{"compound": "MgH10As4O16", "space_group": "P-1", "method": "r²SCAN+rVV10", "principal component of the electric field gradient at the magnesium site [×10²¹ V/m²]": -0.80, "(V_xx − V_yy)/V_zz at the Mg site": 0.47, "Mg NQCC (absolute value) [MHz]": 3.86, "highest zero-field quadrupole resonance frequency of the Mg nuclei [MHz]": 1.11}
{"compound": "MnRuRhSb", "space_group": "F-43m", "system": "neutral Ru vacancy, Ru-rich", "method": "r2SCAN", "defect formation energy without geometry optimisation [eV]": 0.07, "total magnetic moment change ΔM [μ_B]": -1.9}
{"compound": "V6MnFe", "space_group": "P4/mmm", "method": "r2SCAN", "absorptive part of the interband relative permittivity at 3 eV": 22, "absorptive part of the interband relative permittivity at 5 eV": 9.3}
{"compound": "Ba3CoScO6", "space_group": "R-3c", "system": "600 K", "method": "r²SCAN+U", "κ-weighted median phonon group velocity for transport along the most conductive direction [km s⁻¹]": 2.8, "median relaxation time of heat-carrying phonons along the highest-κ direction [ps]": 1.1}